[DFT (r2SCAN)] Ca2Cu4SnAs3 (space group P-4m2): field gradient Vzz (Ca) = 1.02 ×10²¹ V/m², field gradient's asymmetry (Ca) = 0.48, quadrupole coupling size (Ca) = 1.01 MHz, highest NQR line (Ca) = 0.210 MHz, field gradient Vzz (Sn) = -24.4 ×10²¹ V/m², field gradient's asymmetry (Sn) = 0.00
[DFT (r2SCAN)] ordered Hf1.5Zr0.5Ni (space group Cmcm): field gradient Vzz (Zr) = -10.3 ×10²¹ V/m², field gradient's asymmetry (Zr) = 0.57, quadrupole coupling size (Zr) = 43.6 MHz, highest NQR line (Zr) = 12.4 MHz, field gradient Vzz (Ni) = -1.16 ×10²¹ V/m², field gradient's asymmetry (Ni) = 0.22
[DFT (r2SCAN)] V2RhPd (space group P4/mmm): field gradient Vzz (Pd) = 2.69 ×10²¹ V/m², field gradient's asymmetry (Pd) = 0.00, quadrupole coupling size (Pd) = 42.9 MHz, highest NQR line (Pd) = 12.9 MHz
[DFT (r2SCAN)] Ag5Au6In (space group Immm): field gradient Vzz (In) = 2.20 ×10²¹ V/m², field gradient's asymmetry (In) = 0.89, quadrupole coupling size (In) = 41.0 MHz, highest NQR line (In) = 6.37 MHz
[r²SCAN+rVV10] LiGaHfCl6 (space group P-31c): field gradient Vzz (Cl) = 6.38 ×10²¹ V/m², field gradient's asymmetry (Cl) = 0.50, quadrupole coupling size (Cl) = 12.6 MHz, highest NQR line (Cl) = 6.55 MHz
[r²SCAN+rVV10] Ca3Mg2Cu2Sb4 (space group P-3m1): field gradient Vzz (Mg) = 0.31 ×10²¹ V/m², field gradient's asymmetry (Mg) = 0.00, quadrupole coupling size (Mg) = 1.48 MHz, highest NQR line (Mg) = 0.443 MHz, field gradient Vzz (Cu) = 5.91 ×10²¹ V/m², field gradient's asymmetry (Cu) = 0.00
[DFT (r2SCAN)] Sc4MoAl3 (space group I4/mmm): field gradient Vzz (Sc) = 1.79 ×10²¹ V/m², field gradient's asymmetry (Sc) = 0.97, quadrupole coupling size (Sc) = 9.51 MHz, highest NQR line (Sc) = 1.83 MHz, field gradient Vzz (Mo) = -1.95 ×10²¹ V/m², field gradient's asymmetry (Mo) = 0.00
[DFT (r2SCAN)] YScGe (space group P-62m): field gradient Vzz (Y) = 1.51 ×10²¹ V/m², field gradient's asymmetry (Y) = 0.14, field gradient Vzz (Sc) = 1.46 ×10²¹ V/m², field gradient's asymmetry (Sc) = 0.95, quadrupole coupling size (Sc) = 7.76 MHz, highest NQR line (Sc) = 1.50 MHz
[DFT (r2SCAN)] Ca2Pt2Zn3 (space group C2/m): field gradient Vzz (Ca) = -3.12 ×10²¹ V/m², field gradient's asymmetry (Ca) = 0.44, quadrupole coupling size (Ca) = 3.08 MHz, highest NQR line (Ca) = 0.647 MHz
[DFT (r2SCAN)] BaPt2In (space group R-3m): field gradient Vzz (Ba) = -14.4 ×10²¹ V/m², field gradient's asymmetry (Ba) = 0.00, quadrupole coupling size (Ba) = 82.2 MHz, highest NQR line (Ba) = 41.1 MHz, field gradient Vzz (In) = 22.4 ×10²¹ V/m², field gradient's asymmetry (In) = 0.00
[r²SCAN+rVV10] Rb2PdBr3Cl (space group Amm2): field gradient Vzz (Rb) = 1.51 ×10²¹ V/m², field gradient's asymmetry (Rb) = 0.73, quadrupole coupling size (Rb) = 4.87 MHz, highest NQR line (Rb) = 2.64 MHz, field gradient Vzz (Cl) = 16.5 ×10²¹ V/m², field gradient's asymmetry (Cl) = 0.19
[DFT (r2SCAN)] YAl3O6 (space group C2/c): field gradient Vzz (Y) = 8.28 ×10²¹ V/m², field gradient's asymmetry (Y) = 0.47